First-principles data

DFT-r2SCAN predicts that La3GaSi2 in #62 has a states at the Fermi level of 0.53 per eV per atom.

DFT-r2SCAN gives BeCN2 in #119 a nearest neighbours (C–N) of 1.22 Å and a nearest neighbours (Be–N) of 1.75 Å.

r2SCAN with HSE06 band edges gives O vacancy in Mo2O4(P2O7) in Pnma (site 4c at 0.05 0.25 0.08, in the growth that favours it most) (remark: further charges may be stable) a formation energy with Fermi level at valence band top (charge +2) of -3.59 eV, a formation energy with Fermi level at valence band top (charge +1) of -1.66 eV and a formation energy with Fermi level at valence band top (charge 0) of 1.65 eV.

DFT-r2SCAN predicts that a (101) slab of Bi2TiO5 in #62 (top layer O, then Ti and 2 O) has an outer atoms move out from slab middle (O) of -0.09 Å.

DFT-r2SCAN predicts that CaMg2As2 in #164 has an isochoric specific heat at 298 K of 0.484 J/(g K).

r2SCAN with spin–orbit coupling predicts that V2CoRh9 in P4/mmm has an orbital moments (spins along a, Co) of 0.095 μB.

r2SCAN with spin–orbit coupling gives RhSnTe in #14 (remark: The undoped crystal's own electrons and holes change the coefficient by 10 μV/K or more up to 10¹⁸ per cm³ at 300 K, up to 10¹⁹ at 600 K and up to 10²⁰ at 900 K, and the second set's often at heavier doping and lower temperature too. Those values hang on the gap, and on giving electrons and holes the same relaxation time. r2SCAN usually makes a gap too narrow. HSE06 gives these bands a gap of 0.49 eV) a undoped conductivity over relaxation time (300 K) of 0.018 ×10¹⁸ per Ω m s, a undoped conductivity over relaxation time (600 K) of 0.57 ×10¹⁸ per Ω m s and a undoped conductivity over relaxation time (900 K) of 2.7 ×10¹⁸ per Ω m s.

DFT-r2SCAN gives CaIn4 in #74 a colour CIELAB (L*) of 92, a colour CIELAB (a*) of 0.00, a colour CIELAB (b*) of 2 and a colour CIELAB (C*) of 2.

DFT-r2SCAN gives Cr2Rh6Ir in #12 a mean Bader basin volume (Cr) of 9.6 Å³, a mean Bader basin volume (Rh) of 14.6 Å³ and a mean Bader basin volume (Ir) of 16.3 Å³.

BEEF-vdW gives Cd on the Al site in Sc9ZrAl2 in #123 (substituted fraction x = 1/4) a density of states within about 0.4 eV of the Fermi level of 1.364 states/eV per atom.

DFT-r2SCAN gives W2RuIr9 in #123 a hydrostatic bulk modulus of 356 GPa.

HSE12 predicts that Ta3W5 in #229 has a lowest optical phonon at the zone centre (negative if imaginary) of 150.3 cm⁻¹.

DFT-r2SCAN predicts that NiAu5 in #10 (remark: doubtful: it includes the strain energy of another functional's geometry) has an energy of formation of 0.09 eV per atom.

r2SCAN+rVV10 gives a sheet of ZnS2C2O6F6 in R-3 (2 layers) a surface electron affinity of 1.47 eV.

DFT-r2SCAN gives Sr2In7Ge in #115 a field gradient Vzz (Sr) of 0.84 ×10²¹ V/m², a field gradient's asymmetry (Sr) of 0.80, a quadrupole coupling size (Sr) of 6.21 MHz, a highest NQR line (Sr) of 0.980 MHz, a field gradient Vzz (Ge) of -8.55 ×10²¹ V/m² and a field gradient's asymmetry (Ge) of 0.00.

DFT-r2SCAN predicts that LaAgSn in #187 has a states at the Fermi level of 0.71 per eV per atom.

DFT-r2SCAN predicts that Zr6AuAl in #123 has an elastic constant (C11) of 153 GPa, an elastic constant (C12) of 83.4 GPa, an elastic constant (C13) of 89.3 GPa, an elastic constant (C33) of 154 GPa, an elastic constant (C44) of 55.1 GPa and an elastic constant (C66) of 49.8 GPa.

DFT-HSE06 gives zinc-blende CoN ([110] axis strained uniaxially by -4.5%) a lowest optical phonon at the zone centre (negative if imaginary) of 643.5 cm⁻¹.

DFT-r2SCAN predicts that SrScSi4N7 in #186 has a largest shear thickness coupling k2 of 0.1 %, a largest clamped film e31f of 0.17 C/m² and a largest harvesting figure of 0.2 GPa.

PET-MAD-S 1.6 (machine-learned potential) predicts that ZnCdHg6Te8 in #6 has a volume of 34.5 Å³ per atom.

DFT-r2SCAN gives Pt2Cu3 in #166 an energy of formation of -0.14 eV per atom.

DFT-r2SCAN gives Si4GeSn3 in #35 (under biaxial strain of +3% in the (001) plane) a lowest optical phonon at the zone centre (negative if imaginary) of 65.42 cm⁻¹.

DFT-r2SCAN gives Nd2TiO5 in Pnma (at 300 K) a median free path (heat carriers) of 60 nm, a median speed (heat carriers) of 3.0 km/s and a median lifetime (heat carriers) of 17 ps.

DFT-r2SCAN gives NaAg3F4 in #59 a mean Bader charge (Na) of 0.90 e, a mean Bader charge (Ag) of 0.73 e and a mean Bader charge (F) of -0.77 e.